[r2SCAN] BaAg2P2 in #139: cell volume V (Z = 2) = 213.8 Å³
[PBEsol+D3(BJ)] ordered Hg0.5Zn0.5O in #122: cell volume V (16 atoms) = 224.1 Å³
[LDA] Mg2Hg5STe6 in R3m: cell volume V (hexagonal axes, Z = 3) = 1303 Å³
[r2SCAN] CaRuPtSi2 in #119: cell volume V (10 atoms) = 168.5 Å³, volume per atom = 16.85 Å³
[PBEsol] CoNi2Cu3Zn3Al3 in #35: cell volume V = 288.8 Å³, number of atoms in the cell = 24
[HSE06] Hf2TaO5N in #14: cell volume V = 405.7 Å³, number of atoms in the cell = 36
[PBE] ordered Ba0.5Sr0.5Al4 in #65: cell volume V = 462.0 Å³, number of atoms in the cell = 20
[r2SCAN] ordered Si0.125Ge0.875 in #115: cell volume V (8 atoms) = 179.4 Å³, volume per atom = 22.43 Å³
[r2SCAN] TiIrO4 in #65: cell volume V (Z = 26) = 1640 Å³
[r2SCAN+rVV10] C5H5O3N in #2: cell volume V = 252.8 Å³, number of formula units Z = 2
[r2SCAN+D4] MoONCl in #11: cell volume V (8 atoms) = 147.5 Å³
[r2SCAN] ScZrNi2Pb2 in #115: cell volume V = 119.8 Å³, number of formula units Z = 1